First-principles data

Q: What does r²SCAN+rVV10 give for C₁₂H₂₄INaO₆ (space group R-3)?
A: The magnitude of C_Q(O) is 11.6 MHz, the maximum oxygen nuclear quadrupole resonance (NQR) frequency is 3.16 MHz, the main component V_zz of the EFG tensor at I is -0.77 ×10²¹ V/m², the η of the EFG at I is 0.00, the magnitude of C_Q(I) is 12.8 MHz and the maximum iodine nuclear quadrupole resonance (NQR) frequency is 3.83 MHz.

Task: estimate the r²SCAN+rVV10 result for Rb₃Re₂NCl₁₀ (space group I4/mmm).
Answer: magnitude of C_Q(N) 2.66 MHz and maximum nitrogen nuclear quadrupole resonance (NQR) frequency 1.99 MHz